According to DFT-r2SCAN, AgAl4Co2 in R-3m (remark: doubtful: it includes the strain energy of another functional's geometry) has a heat of formation of -0.1 eV per atom.
According to r²SCAN+U+rVV10, Cs3Mn2SnBr9 in P-3m1 has a heat of formation of -1.5 eV per atom.